r2SCAN meta-GGA gives Au1 Cu2 Si1 (Pnma) a bare intraband plasma frequency ħω_p of 4.79 eV, an unscreened plasma energy (minimum over polarisation directions) of 4.18 eV, a lowest plasmon excitation energy of 15.98 eV, an absorptance averaged over the solar spectrum in the opaque limit of 40 %, a daylight transmittance of a 10 nm film of 22 % and a spectral width of the indefinite-permittivity range of 0.00 eV.
r2SCAN meta-GGA gives Ag1 N1 Sc3 (I4/mcm) a bare intraband plasma frequency ħω_p of 2.66 eV, an unscreened plasma energy (minimum over polarisation directions) of 2.49 eV, a lowest plasmon excitation energy of 6.14 eV, an absorptance averaged over the solar spectrum in the opaque limit of 57 %, a daylight transmittance of a 10 nm film of 34 % and a spectral width of the indefinite-permittivity range of 0.00 eV.